Simulation summary

compound & symmetry & case & functional & remark & result \\
\hline
SiN1.333 glass & - & Rh substituting for Si, mean over sites, Fermi level at the valence band's top, against fcc Rh and Si & r2SCAN meta-GGA & the same calculation in HSE06 failed its lab check in oxides; a learned potential made the glass & defect formation energy (q = +1) 4.95 eV; defect formation energy (q = 0) 5.17 eV; defect formation energy (q = -1) 6.14 eV; defect formation energy (q = -2) 7.82 eV; defect formation energy (q = -3) 10.17 eV \\
MnSnOCl2 & Cmcm & - & HSE06 hybrid DFT & - & size of the largest magnetic moment inside any manganese atomic sphere 4.35 Bohr magnetons \\
ordered Cd0.125Zn0.875Se & F-43m & interstitial Zn, in the growth that favours it most & r2SCAN with HSE06 band edges & further charges may be stable & defect formation energy with E_F halfway between the VBM and CBM 1.40 eV \\
silver dicyanamide (AgC2N3) & Pnma & at 8 GPa & HSE06 hybrid DFT & - & calculated band gap 4.47 eV \\
WTlOBr4 & C2/m & +1.6% biaxial strain in the (100) plane & r2SCAN+rVV10 & without LO-TO splitting & highest optical phonon frequency at Γ 383 1/cm \\
Li2B12H12 & P21/c & - & HSE06 hybrid DFT & - & calculated band gap 6.88 eV \\
Sb2Te2S & R-3m & - & r2SCAN+rVV10 & - & cell volume per atom 30.0 Å^3/atom \\
InSbTe3 & R3m & p-type transport & HSE06 with spin–orbit coupling & - & Seebeck coefficient S at T = 300 K and doping concentration 1e+18 cm⁻³ 54 μV/K; Seebeck coefficient S at T = 300 K and doping concentration 1e+19 cm⁻³ 178 μV/K; Seebeck coefficient S at T = 300 K and doping concentration 1e+20 cm⁻³ 53 μV/K; Seebeck coefficient S at T = 300 K and doping concentration 1e+21 cm⁻³ 34 μV/K \\
Ca2BiFeO6 & C2/m & - & r2SCAN+U & - & cell volume per atom 12.5 Å^3/atom \\
K2Co3(P2O7)2·2H2O & P21/c & - & HSE06 hybrid DFT & - & calculated E_g (direct) 4.78 eV \\
Fe4PdPt5 & P4/mmm & - & r2SCAN with spin–orbit coupling & - & anisotropy constant K 6.24 MJ/m³; magnetic anisotropy energy (MAE) 1.4 meV per magnetic atom \\
ordered BaSe0.8Te0.2 & I4/m & - & DFT (PBEsol) & doubtful & average electron effective mass 0.39 m0 \\